Simulation summary

Crystal  Space group  System  experimental value  Theory  Remark  Result
Bi<sub>2</sub>Pb<sub>3</sub>Se<sub>4</sub>Te<sub>2</sub>  R-3m  -  -  HSE06  -  theoretical E<sub>g</sub> (direct) 0.74 eV; theoretical E<sub>g</sub> (with SOC) 0.00 eV
TaW<sub>8</sub>  I4/mmm  -  -  r²SCAN  -  unscreened plasma energy of the conduction electrons 6.49 eV; smallest principal Drude plasma energy ħω_p 6.41 eV; solar absorptance of an opaque sample 38 %; visible transmittance T<sub>vis</sub> at a film thickness of 10 nm 19 %; width of the energy range where the principal components of Re ε differ in sign 0.00 eV; average interband contribution to Im(ε) in the 800–2500 nm range 28
BeMgO<sub>2</sub>  Pna2<sub>1</sub>  point defect Be<sub>Mg</sub>  -  r2SCAN with HSE06 band edges  -  emission FWHM at 300 K for electron capture in charge state +1 0.96 eV
AsGaNi<sub>2</sub>(110) surface  P2<sub>1</sub>/c  no spin  -  r²SCAN  -  specific surface energy 1.2 J m-2
Ge<sub>4</sub>Li<sub>4</sub>Pr<sub>3</sub>  Immm  -  -  r²SCAN  -  EFG tensor eigenvalue V<sub>zz</sub> for Li 0.05 ×10²¹ V/m²; η<sub>Q</sub>(Li) 0.43; magnitude of the Li quadrupole coupling constant 0.050 MHz; highest-frequency Li NQR line 0.026 MHz
C<sub>18</sub>H<sub>32</sub>O<sub>22</sub>Y<sub>2</sub>  P-1  -  -  r2SCAN+rVV10  -  ΔE<sub>f</sub> -0.9 eV/atom
cubic FeCo(110) on top of cubic MgAl<sub>2</sub>O<sub>4</sub>(110)  -  -  -  r2SCAN+rVV10  -  shortest interfacial contact distance 1.85 angstrom; potential step due to the interface dipole 0.516 eV
Ag<sub>6</sub>AlCo  P4/mmm  +1.5% biaxial strain in the (001) plane  -  PBEsol+DMFT  -  maximum long-time d-shell magnetic moment in the paramagnetic phase 1.735 μB; largest unscreened (instantaneous) d-shell local moment 1.889 μB
CaCuFeGe<sub>2</sub>  I-4m2  +2.4% biaxial strain in the (001) plane  -  PBEsol  not the ground state  out-of-plane strain normal to (001) -2.204 %
Cr<sub>7</sub>Ta<sub>6</sub>  R-3m  -  -  r²SCAN  -  G-modulus 77.9 GPa; elastic modulus 211 GPa; Poisson's ratio (μ) 0.36; theoretical density 12.7 g/cm^3; inverse volume compressibility 243 GPa; A<sub>U</sub> 0.02
ordered Nb<sub>3</sub>Al<sub>0.5</sub>Ga<sub>0.5</sub>C  Amm2  +3% biaxial strain in the (010) plane  -  PBEsol  doubtful: the average over energy may be far from the value at the Fermi level itself, and can even change the other way  density of states N(E) averaged over approximately E<sub>F</sub> ± 0.2 eV 0.449 states/eV per atom
As<sub>6</sub>N<sub>7</sub>O<sub>7</sub>SbTh<sub>14</sub>  P3  -  -  r2SCAN+rVV10  -  mean atomic volume 20 Å^3/atom
GaLi<sub>4</sub>O<sub>6</sub>Os  C2  -  -  r²SCAN  -  4s orbital population per Ga atom (occupied states) 0.5; mean energy of the filled gallium 4s states measured from the valence band edge -6.56 eV; 4p orbital population per Ga atom (occupied states) 0.7; mean energy of the filled gallium 4p states measured from the valence band edge -5.11 eV; 5d orbital population per Os atom (occupied states) 5.3; mean energy of the filled osmium 5d states measured from the valence band edge -4.31 eV
Rh<sub>3</sub>Ti<sub>2</sub>  -  thin (001)-oriented layer, about 8 Å thick, with Ni for the outermost Rh  -  WC  -  theoretical band gap 0.0 eV
BaTi4N6  Cmcm  -  -  HSE06  -  theoretical E<sub>g</sub> (direct) 1.31 eV; theoretical E<sub>g</sub> (with SOC) 1.07 eV
SeTe<sub>2</sub>  -  2D sheet  -  HSE12s  -  theoretical minimum vertical band gap 1.444 eV
Ta<sub>3</sub>W  Immm  -  -  r²SCAN  -  vibrational Helmholtz free energy at 50 K 25 meV per atom; vibrational Helmholtz free energy at 100 K 21 meV per atom; vibrational Helmholtz free energy at 200 K 0.0 meV per atom; vibrational Helmholtz free energy at 298 K -33 meV per atom; vibrational Helmholtz free energy at 600 K -177 meV per atom; vibrational Helmholtz free energy at 1000 K -428 meV per atom
AlO<sub>4</sub>P  P2<sub>1</sub>  +1.2% biaxial strain in the (001) plane  unstrained AlO4P (phase not stated): optical gap = 8.1 eV  r2SCAN+D3(BJ)-ATM  -  theoretical band gap 6.3 eV
HgP<sub>2</sub>  R3m  -  -  r2SCAN+rVV10  -  K<sub>0</sub> 34 GPa
Al<sub>3</sub>Si<sub>2</sub>Tb<sub>2</sub>  C2/m  -  -  r²SCAN  -  C<sub>11</sub> 195 GPa; C<sub>12</sub> 53.4 GPa; C<sub>13</sub> 30.8 GPa; C<sub>22</sub> 173 GPa; C<sub>23</sub> 64.6 GPa; C<sub>33</sub> 171 GPa
CaGeO<sub>6</sub>W  P-31c  -  -  r²SCAN  -  theoretical direct band gap with SOC 3.08 eV
MnO<sub>3</sub>Sn  C2/c  -  -  r2SCAN+U  -  ΔE<sub>hull</sub> 77 meV per atom; theoretical density 5.56 g/cm^3; formation energy with SOC -1.901 eV/atom
FeNi<sub>4</sub>SiTe<sub>2</sub>  R3m  -  -  r²SCAN  -  ΔE<sub>f</sub> -0.3 eV/atom
As2Se3  P-1  -  As2Se3 (amorphous): optical gap = 1.8 eV (300 K, optical absorption)  r²SCAN  -  bandgap (r2SCAN, SOC not included) 1.44 eV